DFT results

r2SCAN+rVV10 shifted to the HSE06 gap run on Na₃SbSe₃ (P2₁3) finished: refractive index n (λ → ∞) = 2.46, ion-clamped dielectric constant = 6.05, refractive index at a wavelength of 589 nm = 2.76, Abbe number = 4.3, E_onset (direct absorption, α = 1/μm) = 2.79 eV, theoretical E_onset − E_g = 0.07 eV